Computed values

ZrSSe (P3m1)
functional: rev-vdW-DF2
volume of the unit cell (Z = 1): 71.44 Å³

Pt7Al (Fm-3m)
functional: r2SCAN meta-GGA
volume of the unit cell (Z = 4): 481.9 Å³

BaSr₃Ir (Cmcm)
functional: r2SCAN+rVV10
volume of the unit cell: 912.0 Å³
number of atoms in the cell: 20

BaPd₂P₂ (P4/mmm)
functional: DFT (PBE)
volume of the unit cell (5 atoms): 105.2 Å³

RuRh₂Pt (P4/mmm)
functional: SCAN
volume of the unit cell (4 atoms): 55.14 Å³
volume per atom: 13.79 Å³

triiron boride (I4̄2m)
functional: MACE-MPA-0 (machine-learned potential)
volume of the unit cell (32 atoms): 308.8 Å³

InAlPSb (P3m1)
functional: DFT (PBEsol)
volume of the unit cell: 108.8 Å³
number of formula units Z: 1

In₂Al₂AsSb₃ (P4̄m2)
functional: HSEsol
volume of the unit cell (8 atoms): 237.5 Å³

V6NiSi (Pm-3)
functional: MACE-MPA-0 (machine-learned potential)
volume of the unit cell (8 atoms): 101.1 Å³

sodium cobalt oxide (Pna2₁)
functional: r2SCAN+U
volume of the unit cell: 212.8 Å³
number of atoms in the cell: 16
volume per atom: 13.30 Å³

KNaCu₂TeSe (C2/m)
functional: PET-OMAD-S+D3(BJ) (machine-learned potential)
volume of the unit cell: 520.8 Å³
number of formula units Z: 4
volume per atom: 21.70 Å³

manganese disilicide (Fddd)
functional: r2SCAN meta-GGA
volume of the unit cell (24 atoms): 279.1 Å³

SrMnGe (P4/nmm)
functional: DFT (PBEsol)
volume of the unit cell: 142.5 Å³
number of atoms in the cell: 6

NaGaTeO₅ (P1̄)
functional: r2SCAN meta-GGA
volume of the unit cell (Z = 2): 207.2 Å³
volume per atom: 12.95 Å³

α-GeTe (R3m)
functional: DFT (PBEsol)
volume of the unit cell (hexagonal axes): 156.7 Å³
number of atoms in the cell: 6
volume per atom: 26.12 Å³

Mg₈Mo₅Pd₇ (P4/mmm)
functional: DFT (PBEsol)
volume of the unit cell: 310.8 Å³
number of formula units Z: 1

K₄BeP₂ (R3̄m)
functional: r2SCAN+rVV10
volume of the unit cell (hexagonal axes, 21 atoms): 662.1 Å³

Zn₃PtSn₈ (Pm3̄m)
functional: r2SCAN meta-GGA
volume of the unit cell (12 atoms): 291.4 Å³

Ga₂SiS (P3̄m1)
functional: r2SCAN+rVV10
volume of the unit cell: 170.0 Å³
number of atoms in the cell: 8
volume per atom: 21.25 Å³

EuCdGeS₄ (Ama2)
functional: RPBE
volume of the unit cell: 730.2 Å³
number of formula units Z: 4
volume per atom: 26.08 Å³

Ga₇AlS₈ (P3m1)
functional: r2SCAN+D3(BJ)
volume of the unit cell (16 atoms): 344.7 Å³

Mn3N (P6322)
functional: r2SCAN meta-GGA
volume of the unit cell (8 atoms): 94.48 Å³

GeSi₂O₆ (P3₂12)
functional: r2SCAN meta-GGA
volume of the unit cell: 348.8 Å³
number of formula units Z: 3

InGaTeO₆ (P321)
functional: r2SCAN+rVV10
volume of the unit cell: 302.4 Å³
number of atoms in the cell: 27

rhodium aluminide (P6₃/mmc)
functional: DFT (PBEsol)
volume of the unit cell (4 atoms): 55.12 Å³

Ca₄FeNi₂C₅ (C2/m)
functional: r2SCAN meta-GGA
volume of the unit cell (Z = 2): 381.1 Å³

SrCaMg2Cu4 (P4/mmm)
functional: PET-OMAD-S (machine-learned potential)
volume of the unit cell (16 atoms): 307.1 Å³

alpha-lithium ditellurite
functional: r2SCAN+D4
volume of the unit cell (Z = 4): 493.2 Å³

TaW₆ (R3̄m)
functional: HSE06 hybrid DFT
volume of the unit cell (hexagonal axes): 337.6 Å³
number of formula units Z: 3

Cd₃In₂GeO₈ (Cm)
functional: SevenNet-0+D3(BJ) (machine-learned potential)
volume of the unit cell (28 atoms): 388.1 Å³

CuNb₃O₈ (P2₁/c)
functional: BEEF-vdW
volume of the unit cell (48 atoms): 583.7 Å³
volume per atom: 12.16 Å³

Ca₃OsN₃ (Cmcm)
functional: r2SCAN meta-GGA
volume of the unit cell: 437.4 Å³
number of atoms in the cell: 28
volume per atom: 15.62 Å³